Computed values

Mg2Cd3Zn3O8 in P3m1 was studied in DFT-LDA, where its unit cell volume equals 208.1 Å³, its number of formula units Z equals 1 and its volume per atom equals 13.00 Å³.